DFT results

La₄GaPS₂ [P2/m, #10] / HSE06 / density of states within about 0.2 eV of the Fermi level 0.238 states/eV per atom
Ca2PdAu [Fm-3m], +1% biaxial strain in the (110) plane, other dimensions held / PBEsol / density of states within about 0.2 eV of the Fermi level 0.465 states/eV per atom / mean Fermi velocity 6.872 10⁵ m/s / energy relative to the unstrained cell 1.837 meV/atom / mean in-plane stress, positive in tension 1.286 GPa
Pt₂Cu₂AsPS₄ [Cm, #8] / vdW-DF3-opt1 / density of states within about 0.2 eV of the Fermi level 0.091 states/eV per atom
RaCr₂Bi₂ [I4/mmm, #139] / HSE06 / density of states within about 0.2 eV of the Fermi level 0.333 states/eV per atom / largest spin moment on one atom 3.949 μB
WCuIrRh [I-4m2] / PBEsol / density of states within about 0.2 eV of the Fermi level 0.434 states/eV per atom / mean Fermi velocity 5.772 10⁵ m/s / shear modulus (Hill average) 127.2 GPa / Young's modulus (Hill average) 335.2 GPa / elastic constant C11 398.1 GPa / elastic constant C12 246.1 GPa
AgGeSeS₂ [C2/m, #12], +1.5% biaxial strain in the (001) plane / optB88-vdW / density of states within about 0.2 eV of the Fermi level 0.605 states/eV per atom
Pd₂Pt₂Al [I4/mmm, #139] / MS-PBEl / density of states within about 0.2 eV of the Fermi level 0.968 states/eV per atom
VPt [P2₁/m, #11], on the lattice of VNi / PBEsol / density of states within about 0.2 eV of the Fermi level 0.746 states/eV per atom / mean Fermi velocity 4.009 10⁵ m/s
Ta₃TeSe₅ [Cm, #8] / r²SCAN+D3(BJ) (remark: doubtful) / density of states within about 0.2 eV of the Fermi level 0.396 states/eV per atom
HfSnS2Te2 [P3m1] / HISS+SOC / density of states within about 0.2 eV of the Fermi level 0.334 states/eV per atom
BaMgGa₃ [I4̄m2, #119] / HSE06 / density of states within about 0.2 eV of the Fermi level 0.289 states/eV per atom / shear modulus (Hill average) 35.39 GPa / Young's modulus (Hill average) 84.12 GPa / elastic constant C11 79.76 GPa / elastic constant C12 28.83 GPa / elastic constant C13 26.66 GPa
MgAu4Zn2Al [R-3m], (10-10) surface, 6.5 Å film / r²SCAN / density of states within about 0.2 eV of the Fermi level 0.342 states/eV per atom
Ir₂CuAl [P4mm, #99] / HSE06 / density of states within about 0.2 eV of the Fermi level 0.510 states/eV per atom / mean Fermi velocity 4.646 10⁵ m/s
Co₃CuAl₃ [R3m, #160], +3% uniaxial strain along [0001], other dimensions held / GAM / density of states within about 0.2 eV of the Fermi level 0.706 states/eV per atom / spin polarisation near the Fermi level -55.62 % / largest spin moment on one atom 1.912 μB
Zr₄TiAg [P4/mmm, #123] / WC / density of states within about 0.2 eV of the Fermi level 1.259 states/eV per atom
Ag₄Cd₂InGa [Cmmm, #65] / rev-vdW-DF2 / density of states within about 0.2 eV of the Fermi level 0.272 states/eV per atom
C15 ZrCo2 [Fd-3m] / r²SCAN+SOC / density of states within about 0.2 eV of the Fermi level 1.220 states/eV per atom
SrAu₂Al₂ [I4/mmm, #139], (100) surface plane, 8.6 Å film / HSE06 / density of states within about 0.2 eV of the Fermi level 0.499 states/eV per atom
Cu₂Te [Cmcm, #63], +2% biaxial strain in the (010) plane, other dimensions held / rVV10 / density of states within about 0.2 eV of the Fermi level 0.456 states/eV per atom / energy relative to the unstrained cell 3.060 meV/atom / mean in-plane stress, positive in tension 1.112 GPa
Mo₇Ag [P4/mmm, #123] / mBEEF / density of states within about 0.2 eV of the Fermi level 0.829 states/eV per atom
Mg₃InN [Pm3̄m, #221] / LAK / density of states within about 0.2 eV of the Fermi level 0.270 states/eV per atom
SmNiRuGe₂ [I4̄m2, #119] / PBEsol / density of states within about 0.2 eV of the Fermi level 2.022 states/eV per atom / spin polarisation near the Fermi level 78.44 % / shear modulus (Hill average) 66.09 GPa / Young's modulus (Hill average) 166.7 GPa / elastic constant C11 191.5 GPa / elastic constant C12 88.34 GPa
Cu2Al3 [P-3m1] / r²SCAN+D4 / density of states within about 0.2 eV of the Fermi level 0.209 states/eV per atom
InCuFe₂S₄ [I4̄2m, #121], on the lattice of InCuFe2Se4 / OFR2 / density of states within about 0.2 eV of the Fermi level 0.451 states/eV per atom / largest spin moment on one atom 3.205 μB
Ta2Si3C4Ge [I-4m2] / TM (remark: doubtful) / density of states within about 0.2 eV of the Fermi level 0.513 states/eV per atom
TiCo₃CuAl [Amm2, #38] / PBEsol / density of states within about 0.2 eV of the Fermi level 0.971 states/eV per atom / spin polarisation near the Fermi level -39.38 % / largest spin moment on one atom 0.946 μB
IrAlO4 [Cmmm] / PBEsol / density of states within about 0.2 eV of the Fermi level 0.393 states/eV per atom / shear modulus (Hill average) 119.3 GPa / Young's modulus (Hill average) 307.2 GPa / Drude plasma energy (mean over directions) 2.213 eV / resistivity times mean free path, ρλ (mean over directions) 24.65 10⁻¹⁶ Ω m² / Poisson's ratio (Hill average) 0.287
Ca₂PtGaN [P4/mmm, #123] / LDA / density of states within about 0.2 eV of the Fermi level 0.639 states/eV per atom
Ni₂Al [Fd3̄m, #227], on the lattice of Ni2In / HSE06 / density of states within about 0.2 eV of the Fermi level 0.788 states/eV per atom / spin polarisation near the Fermi level -46.61 % / largest spin moment on one atom 0.619 μB
NpSbSe [P4/nmm] / LDA / density of states within about 0.2 eV of the Fermi level 2.363 states/eV per atom / spin polarisation near the Fermi level 85.63 % / largest spin moment on one atom 3.673 μB
SrRuO₃ [P6₃mc, #186], at 20 GPa / r²SCAN / density of states within about 0.2 eV of the Fermi level 0.666 states/eV per atom
hexagonal YSi₂ / PBEsol / density of states within about 0.2 eV of the Fermi level 0.579 states/eV per atom / mean Fermi velocity 6.967 10⁵ m/s